Simulation summary

| compound | space group | method | melting point [K] | heat of fusion by a potential corrected by DFT [kJ/mol] | ΔV/V on melting (DFT-corrected MLIP) [%] |
|---|---|---|---|---|---|
| triclinic Y4B3C4 | P-1 | PET-MAD corrected by r2SCAN+rVV10, by thermodynamic integration | 1912 | 245 | 8.2 |